First-principles data

Crystal; Space group; Functional; Intrinsic S at T = 300 K (DOS scattering model) [μV K⁻¹]; Intrinsic S at T = 600 K (DOS scattering model) [μV K⁻¹]; Intrinsic S at T = 900 K (DOS scattering model) [μV K⁻¹]
SrP3; #12; HSE06 + SOC; -441; -250; -178
hexagonal GST; -; HSE06 + SOC; 196; 102; 50